Calculated properties

monoclinic WO2 (tungsten dioxide) [C2/c, #15]
functional: r2SCAN+U
crystallographic density Dx: 9.11 g cm⁻³
experiment: WO2 (P21/c): density 10.8 g/cm³

tetragonal Sc3Rh5B2 [P4/mbm, #127]
functional: DFT (r2SCAN)
a-axis resistivity at 300 K: 29 μΩ cm
ρ (I ∥ c) at 300 K: 8.9 μΩ cm

MoAg3 [Pmmm]
functional: PET-OMat-S (machine-learned potential)
K0: 116 GPa

hexagonal Sc2(HPO3)3 [P63/m, #176]
functional: DFT (r2SCAN)
electron effective mass mn* (density of states): 2.8 m0
conduction band effective density of states Nc at 300 K: 1.2e+20 cm^-3
energy separation to the next conduction band: 0.10 eV
hole effective mass: 21 m0
hole density-of-states effective mass: 26 m0
hole effective density of states (Nv) at 300 K: 3.4e+21 cm^-3

cubic MgAgPdZn [F-43m, #216]
functional: DFT (PBEsol)
C44: 66.69 GPa
isotropically averaged Drude plasma energy: 8.454 eV
ρ × λ (directional average): 7.978 10⁻¹⁶ Ω m²
Poisson's ratio (Voigt–Reuss–Hill average): 0.382

hexagonal InFeO3 [P63/mmc, #194], under an applied pressure of 12 GPa
functional: hybrid DFT (HSE06)
remark: not the ground state
magnetic moment: 1.00 μB/atom

orthorhombic Ca2PtO4 [Pbam, #55]
functional: HISS+SOC
me*: 0.89 m0

rhombohedral ZnAlAsS [R3m, #160]
functional: ensemble Monte Carlo (on r2SCAN's valleys corrected by HSE06)
drop in electron drift velocity from its peak to its value at twice the peak field: 25 %
peak electron drift velocity: 1.591 10⁷ cm/s
electric field to reach 90% of the maximum electron drift velocity: 33 kV/cm
μe along the field (Monte Carlo): 680 cm² V⁻¹ s⁻¹
electric field at peak electron drift velocity: 47 kV/cm
ensemble-averaged electron energy at a field strength of 100 kV/cm: 0.452 eV

monoclinic MnMoF5 [C2/c, #15]
functional: r2SCAN+U
remark: elastically unstable
elastic modulus c46: 5.6 GPa

monoclinic K2Ag2PuTe4 [C2/m, #12]
functional: r2SCAN+rVV10
me*: 4.40 m0

rhombohedral Sn3Si4C3 [R3m, #160], (0001)-plane biaxial strain: +3%
functional: DFT (PBEsol)
lowest Γ-point phonon frequency excluding acoustic modes (imaginary reported as negative): 39.00 cm^-1

orthorhombic Sr2LaCu3O7 [Pmmm, #47]
functional: DFT (r2SCAN)
ΔEf: -2.04 eV atom⁻¹